* In4As3N (space group P-43m): DFT-LDA unit-cell volume 192.0 Å³, number of formula units Z 1
* tetragonal TaWAu (space group P4/mmm): r²SCAN unit-cell volume (12 atoms) 202.2 Å³
* hcp silver (space group P6_3/mmc): optB88-vdW unit-cell volume (2 atoms) 35.74 Å³, volume per atom 17.87 Å³
* triclinic AuPS4 (space group P-1): rev-vdW-DF2 unit-cell volume (Z = 2) 305.3 Å³, volume per atom 25.44 Å³
* Sc16Ge15SiO56 (space group R-3m): r²SCAN unit-cell volume (hexagonal axes) 2643 Å³, number of atoms in the cell 264, volume per atom 10.01 Å³
* monoclinic Y6GaS5 (space group C2/m): r²SCAN+rVV10 unit-cell volume 522.5 Å³, number of atoms in the cell 24
* monoclinic Cd2Si2PAs3 (space group C2): GGA-PBEsol unit-cell volume 367.3 Å³, number of formula units Z 2
* rhombohedral Ba3MgZn2B3O9F3 (space group R3): LDA+U unit-cell volume (hexagonal axes, 63 atoms) 805.8 Å³
* tetragonal TaAgCuAl (space group P4mm): GGA-PBE unit-cell volume 62.44 Å³, number of formula units Z 1
* rhombohedral MgZn4SSe4 (space group R3m): PET-OMat-S (machine-learned potential) unit-cell volume (hexagonal axes, 30 atoms) 706.6 Å³
* monoclinic SiGe (space group Cm): DFT-LDA unit-cell volume 337.6 Å³, number of formula units Z 8, volume per atom 21.10 Å³
* SnSiGe2 (space group Cm): GGA-PBE unit-cell volume 409.9 Å³, number of formula units Z 4
* tetragonal GaBP2 (space group P-4m2): SevenNet-l3i5 (machine-learned potential) unit-cell volume 122.3 Å³, number of formula units Z 2
* tetragonal ZrPd6In (space group P4/mmm): HSE unit-cell volume (Z = 1) 127.8 Å³
* YMg2Cu2 (space group I4/mmm): r²SCAN unit-cell volume 194.6 Å³, number of formula units Z 2
* rhombohedral Zr2TiTe6 (space group R-3): r²SCAN+rVV10 unit-cell volume (hexagonal axes, Z = 3) 803.4 Å³